Formula	Symmetry	Functional	Im ε_inter at ħω = 3 eV	Im ε_inter at ħω = 5 eV
PdZn5	Pmmn	r2SCAN meta-GGA	9.4	5.9